K2EuSiSe5 (space group P21/c) by r2SCAN+rVV10 -> electrons per atom (filled shells, K 3p) 6.0, band centre from the valence band top (filled shells, K 3p) -15.40 eV, electrons per atom (filled shells, Eu 5d) 1.4, electrons per atom (filled shells, Eu 4f) 6.9, band centre from the valence band top (filled shells, Eu 4f) -0.10 eV, electrons per atom (filled shells, Si 3p) 2.3
uranium oxytelluride (space group P4/nmm) by DFT-r2SCAN -> electrons per atom (filled shells, U 6d) 1.9, band centre from the Fermi level (filled shells, U 6d) -4.47 eV, electrons per atom (filled shells, U 5f) 2.9, band centre from the Fermi level (filled shells, U 5f) -0.86 eV, electrons per atom (filled shells, O 2p) 4.6, band centre from the Fermi level (filled shells, O 2p) -5.38 eV